- La8As4PS3 in R-3m: r²SCAN+rVV10 mean interband ε2 from 800 to 2500 nm 0.59
- TiMoF6 in C2/m: r²SCAN+U quadrupole coupling size (Mo) 2.03 MHz, highest NQR line (Mo) 0.610 MHz